First-principles data

At the r2SCAN level, the O 1s core level of CaNi$_4$O$_8$ in R$\bar{3}$m (reference: IrO2, in space group 136) shows an initial-state contribution to the core-level shift of -1.17 eV.